GFN1-xTB (tight binding) run on As3Ga2In [C2221] finished: volume of the unit cell = 580.3 Å³, number of formula units Z = 4, volume per atom = 24.18 Å³